We ran DFT (r2SCAN) on CaLa$_2$HfP$_4$ [P2/m] and found that its unscreened plasma energy of free electrons is 1.53 eV, its least unscreened plasma energy over polarisations is 1.34 eV, its lowest plasmon is 15.63 eV, its sunlight absorbed by an opaque piece is 63 %, its daylight through a 10 nm film is 40 % and its width of hyperbolic range is 0.00 eV.

We ran MACE-MPA-0 (machine-learned potential) on Cd$_5$S$_3$SeTe [R3m] and found that its lowest optical phonon at the zone centre (negative if imaginary) is 24.04 cm⁻¹.

We ran DFT (r2SCAN) on Y$_8$RhZn$_2$ [C2/m] and found that its Curie Weiss temperature is 12 K.

We ran DFT (r2SCAN) on MgBe$_2$N$_2$ [P$\bar{3}$m1] and found that its mean Bader charge (Mg) is 1.71 e, its mean Bader charge (Be) is 1.71 e and its mean Bader charge (N) is -2.57 e.